Computed values

Ta4MoC4 in I4/m (compare: mixture) was studied in RPBE, where its Eg (RPBE) equals 0.00 eV.